Calculations on CuScOSe in P222$_{1}$, orthorhombic with r2SCAN shifted to the HSE06 gap yield a calculated absorption onset relative to the band gap of 0.10 eV, an optical absorption edge at 10 μm⁻¹ (direct transitions only) of 3.18 eV, a 589 nm absorption coefficient due to k-conserving transitions of 0.34 per μm and an ideal solar cell efficiency η (thickness L = 0.5 μm, direct absorption) of 17.9 %.